{"formula": "AgZn14Al", "sg": "Amm2", "xc": "DFT (r2SCAN)", "unscreened Drude plasma frequency ħω_p [eV]": 8.01, "minimum unscreened ħω_p over polarizations [eV]": 7.18, "lowest bulk plasmon energy [eV]": 12.14, "−Re(ε)/Im(ε) at a wavelength of 633 nm": 0.65, "fraction of incident sunlight absorbed by an opaque specimen [%]": 21, "luminous transmittance of a 10 nm thick film [%]": 7}
{"formula": "Sr2Au7Zn", "sg": "P-4m2", "xc": "DFT (r2SCAN)", "unscreened Drude plasma frequency ħω_p [eV]": 4.44, "minimum unscreened ħω_p over polarizations [eV]": 4.08, "lowest bulk plasmon energy [eV]": 7.22, "−Re(ε)/Im(ε) at a wavelength of 633 nm": 1.0, "fraction of incident sunlight absorbed by an opaque specimen [%]": 34, "luminous transmittance of a 10 nm thick film [%]": 47}
{"formula": "La2MgRu", "sg": "Cmcm", "xc": "r²SCAN+rVV10", "unscreened Drude plasma frequency ħω_p [eV]": 2.66, "minimum unscreened ħω_p over polarizations [eV]": 2.33, "lowest bulk plasmon energy [eV]": 11.52, "fraction of incident sunlight absorbed by an opaque specimen [%]": 43, "luminous transmittance of a 10 nm thick film [%]": 24, "width of the energy range where the principal components of Re ε differ in sign [eV]": 0.00}
{"formula": "Ti2NbGe6", "sg": "C222", "xc": "DFT (r2SCAN)", "unscreened Drude plasma frequency ħω_p [eV]": 4.18, "minimum unscreened ħω_p over polarizations [eV]": 4.00, "lowest bulk plasmon energy [eV]": 18.63, "fraction of incident sunlight absorbed by an opaque specimen [%]": 43, "luminous transmittance of a 10 nm thick film [%]": 16, "width of the energy range where the principal components of Re ε differ in sign [eV]": 0.00}
{"formula": "Sc5Ni2Te", "sg": "I4/mcm", "xc": "DFT (r2SCAN)", "unscreened Drude plasma frequency ħω_p [eV]": 1.60, "minimum unscreened ħω_p over polarizations [eV]": 1.41, "lowest bulk plasmon energy [eV]": 14.77, "−Re(ε)/Im(ε) at a wavelength of 633 nm": 0.04, "fraction of incident sunlight absorbed by an opaque specimen [%]": 46, "luminous transmittance of a 10 nm thick film [%]": 33}
{"formula": "SrSbS3", "sg": "Pnma", "xc": "DFT (r2SCAN)", "unscreened Drude plasma frequency ħω_p [eV]": 2.16, "minimum unscreened ħω_p over polarizations [eV]": 1.40, "lowest bulk plasmon energy [eV]": 16.95, "fraction of incident sunlight absorbed by an opaque specimen [%]": 69, "luminous transmittance of a 10 nm thick film [%]": 58, "width of the energy range where the principal components of Re ε differ in sign [eV]": 0.00}
{"formula": "Bi2InSe4", "sg": "R-3m", "xc": "r²SCAN+rVV10", "unscreened Drude plasma frequency ħω_p [eV]": 2.87, "lowest bulk plasmon energy [eV]": 16.24, "threshold photon energy ħω_ib for interband absorption [eV]": 0.49, "fraction of incident sunlight absorbed by an opaque specimen [%]": 55, "luminous transmittance of a 10 nm thick film [%]": 29, "width of the energy range where the principal components of Re ε differ in sign [eV]": 0.00}
{"formula": "LaPdGa3", "sg": "Cmcm", "xc": "DFT (r2SCAN)", "unscreened Drude plasma frequency ħω_p [eV]": 4.43, "minimum unscreened ħω_p over polarizations [eV]": 3.99, "lowest bulk plasmon energy [eV]": 13.00, "−Re(ε)/Im(ε) at a wavelength of 633 nm": 0.07, "fraction of incident sunlight absorbed by an opaque specimen [%]": 42, "luminous transmittance of a 10 nm thick film [%]": 27}